1. YPt$_{4}$Ga$_{2}$ (#136): r2SCAN energy of formation -0.90 eV per atom